Computed values

1. chalcopyrite AuInS$_2$: r²SCAN+rVV10 conventional cell volume 381.1 Å³, number of atoms in the cell 16
2. NbRu$_7$ (P$\bar{6}$m2): r²SCAN+D3(BJ) unit-cell volume 110.9 Å³, number of formula units Z 1, volume per atom 13.87 Å³